DFT results

LDA gives CsCl-type cobalt aluminide a cell volume V (2 atoms) of 21.82 Å³.
GFN1-xTB (tight binding) predicts that Ge$_5$Si$_7$ (P3m1) has a cell volume V of 274.8 Å³ and a number of formula units Z of 1.
r2SCAN predicts that Be$_3$B$_{13}$N$_{15}$ (R3m) has a cell volume V (hexagonal axes) of 592.4 Å³ and a number of atoms in the cell of 93.
PET-OMAD-S+D3(BJ) (machine-learned potential) predicts that InGaAlP3 (Imm2) has a cell volume V of 255.6 Å³, a number of formula units Z of 2 and a volume per atom of 21.30 Å³.
SCAN+rVV10 predicts that CsScSe$_2$ (R-3m) has a cell volume V (hexagonal axes, Z = 3) of 347.1 Å³.
optB88-vdW gives MoSeTe (C2/m) a cell volume V (12 atoms) of 286.5 Å³ and a volume per atom of 23.87 Å³.
LDA predicts that lithium gallate (I-42d) has a cell volume V of 172.1 Å³ and a number of formula units Z of 4.
PBEsol gives AlAu$_2$V$_8$SiB$_4$ (Imm2) a cell volume V of 390.6 Å³ and a number of formula units Z of 2.
r2SCAN gives Al$_{10}$ZnO$_{16}$ (R3m) a cell volume V (hexagonal axes, 81 atoms) of 751.7 Å³ and a volume per atom of 9.280 Å³.
PBE+D3 predicts that Sn$_3$HgCs$_2$Se$_8$ (P2$_1$2$_1$2$_1$) has a cell volume V (56 atoms) of 1852 Å³.
r2SCAN predicts that Ti$_3$NbGe$_2$ (I4mm) has a cell volume V (Z = 2) of 195.0 Å³.
r2SCAN predicts that GaNiLaCa (Amm2) has a cell volume V (8 atoms) of 197.4 Å³.
HSE06 predicts that Zn$_2$PbO$_3$ (Immm) has a cell volume V of 151.6 Å³, a number of formula units Z of 2 and a volume per atom of 12.63 Å³.
PBEsol gives LaPd3Au2 (P6/mmm) a cell volume V of 113.5 Å³ and a number of formula units Z of 1.
vdW-DF2 predicts that Se (P3121) has a cell volume V of 93.06 Å³, a number of atoms in the cell of 3 and a volume per atom of 31.02 Å³.
PET-OMAD-S (machine-learned potential) predicts that Zn$_2$Ba$_2$Sb$_2$O (P6$_3$/mmc) has a cell volume V (Z = 2) of 359.2 Å³ and a volume per atom of 25.66 Å³.